DFT results

When the (100) surface plane of beta-GaO(OH) [Pmn2_1, #31] is calculated with r²SCAN+rVV10, the E_vac − E_VBM (semilocal DFT) is 7.44 eV and the CBM depth below vacuum (semi-local functional) is 3.17 eV.